DFT-r2SCAN run on RuCo3 in P-6m2, No. 187 finished: vibrational free energy (50 K) = 35 meV/atom, vibrational free energy (100 K) = 32 meV/atom, vibrational free energy (200 K) = 17 meV/atom, vibrational free energy (600 K) = -130 meV/atom, vibrational free energy (1000 K) = -349 meV/atom
DFT-r2SCAN run on Sc4Co7Ge6 in Im-3m finished: vibrational free energy (50 K) = 38 meV/atom, vibrational free energy (100 K) = 36 meV/atom, vibrational free energy (200 K) = 22 meV/atom, vibrational free energy (298 K) = -2 meV/atom, vibrational free energy (600 K) = -117 meV/atom, vibrational free energy (1000 K) = -329 meV/atom
r2SCAN+rVV10 run on SeO2 in P212121 finished: vibrational free energy (50 K) = 66 meV/atom, vibrational free energy (100 K) = 64 meV/atom, vibrational free energy (200 K) = 52 meV/atom, vibrational free energy (298 K) = 32 meV/atom, vibrational free energy (600 K) = -65 meV/atom, vibrational free energy (1000 K) = -248 meV/atom
r2SCAN+U run on LaV(PO4)2 in C2 finished: vibrational free energy (50 K) = 89 meV/atom, vibrational free energy (100 K) = 88 meV/atom, vibrational free energy (200 K) = 80 meV/atom, vibrational free energy (298 K) = 65 meV/atom, vibrational free energy (600 K) = -10 meV/atom, vibrational free energy (1000 K) = -162 meV/atom